First-principles data

| Compound | Space group | Theory | Remark | Result |
|---|---|---|---|---|
| Sn1 Ti3 | Cmcm, #63 | DFT (LDA) | - | unit-cell volume 269.3 Å³; number of atoms in the cell 16 |
| Ag2 Au1 Ni3 Pd3 Sn6 | R3, #146 | hybrid DFT (HSE06) | - | unit-cell volume (hexagonal axes, 45 atoms) 810.6 Å³ |
| In2 O6 Si1 Zn1 | R-3, #148 | DFT (PBE) | - | unit-cell volume (hexagonal axes, Z = 3) 324.7 Å³ |
| Mn1 O4 Ti1 | Pmn21, #31 | DFT (r2SCAN) | - | unit-cell volume 117.6 Å³; number of atoms in the cell 12 |
| Heusler Ni2MnSn | Fm-3m, #225 | MACE-MPA-0 (machine-learned potential) | - | unit-cell volume (16 atoms) 223.3 Å³ |
| Fe2 Hf1 Se4 | C2/m, #12 | r2SCAN+U+rVV10 | - | unit-cell volume 334.5 Å³; number of atoms in the cell 14 |
| Bi1 Mg5 | Pmmn, #59 | DFT (r2SCAN) | - | unit-cell volume (12 atoms) 285.1 Å³ |
| Al1 In1 O3 | R3m, #160 | optB86b-vdW | - | unit-cell volume (hexagonal axes, 15 atoms) 165.8 Å³ |
| Ga5 In1 P1 Sb5 | P3m1, #156 | DFT (r2SCAN) | - | unit-cell volume 341.1 Å³; number of atoms in the cell 12 |
| Rb2HgSe2 | C2/m | DFT (PBEsol) | - | unit-cell volume (Z = 2) 381.4 Å³; volume per atom 38.14 Å³ |
| Al1 La1 Mg1 Y1 | P4/nmm, #129 | MACE-MPA-0 (machine-learned potential) | - | unit-cell volume (Z = 2) 218.2 Å³; volume per atom 27.27 Å³ |
| CuSnF6 | P-1 | MACE-MPA-0 (machine-learned potential) | doubtful | unit-cell volume (Z = 1) 118.1 Å³; volume per atom 14.77 Å³ |
| Cu2 Si2 Y1 | I4/mmm, #139 | r2SCAN+SOC | - | unit-cell volume (10 atoms) 155.8 Å³ |
| Ba3ScN3 | Cmce | DFT (r2SCAN) | - | unit-cell volume 1165 Å³; number of formula units Z 8; volume per atom 20.81 Å³ |
| CeCo3B2 | P6/mmm | DFT (r2SCAN) | - | unit-cell volume 65.46 Å³; number of atoms in the cell 6 |
| CaNbO3 | R3c | r2SCAN+D3(BJ)-ATM | - | unit-cell volume (hexagonal axes, 30 atoms) 369.3 Å³ |
| Al1 La1 S5 Si1 | C2/c, #15 | r2SCAN+rVV10 | - | unit-cell volume (32 atoms) 673.6 Å³ |
| Ge1 O4 Ti1 | F-43m, #216 | rigid-ion Morse (force field) | - | unit-cell volume (24 atoms) 528.4 Å³; volume per atom 22.02 Å³ |
| O3 Pt1 Sr1 | Cmcm, #63 | hybrid DFT (HSE06) | - | unit-cell volume (Z = 4) 246.6 Å³ |
| Pb4 S2 Se1 Sn2 Te3 | C2, #5 | DFT (r2SCAN) | - | unit-cell volume 739.1 Å³; number of formula units Z 2; volume per atom 30.80 Å³ |
| Al1 Cl4 In1 | P212121, #19 | DFT (r2SCAN) | - | unit-cell volume (24 atoms) 740.2 Å³ |
| S5 Se1 Sn3 | P3m1, #156 | PET-OMAD-S+D3(BJ) (machine-learned potential) | - | unit-cell volume (9 atoms) 193.0 Å³; volume per atom 21.45 Å³ |
| Ga3 In2 P5 | R3m, #160 | GFN1-xTB (tight binding) | - | unit-cell volume (hexagonal axes) 711.1 Å³; number of formula units Z 3 |
| Cd1 Si1 Ti2 | Pmmm, #47 | DFT (PBEsol) | - | unit-cell volume (Z = 1) 63.88 Å³ |
| Al1 As3 Ga3 N1 | Amm2, #38 | hybrid DFT (HSE06) | - | unit-cell volume 315.6 Å³; number of atoms in the cell 16 |
| CsAuTeSe2 | C2/c | PET-OMat-S+D3(BJ) (machine-learned potential) | - | unit-cell volume 649.5 Å³; number of atoms in the cell 20 |
| Br6 Cs2 Ga1 In1 | Fm-3m, #225 | r2SCAN+rVV10 | - | unit-cell volume 1371 Å³; number of formula units Z 4 |
| dimercury oxide | C2/c, #15 | r2SCAN+rVV10 | - | unit-cell volume 455.0 Å³; number of atoms in the cell 24 |
| B3 aluminum monophosphide | - | RPBE | - | unit-cell volume (8 atoms) 169.9 Å³ |
| bismuth(III) bromide | P21/c, #14 | r2SCAN+D3(BJ) | - | unit-cell volume 285.5 Å³; number of atoms in the cell 8 |
| B2 Nb1 Zr1 | Amm2, #38 | DFT (r2SCAN) | - | unit-cell volume 99.68 Å³; number of formula units Z 2 |
| Ba3 Mg1 O4 | Cmmm, #65 | DFT (r2SCAN) | - | unit-cell volume (16 atoms) 300.1 Å³ |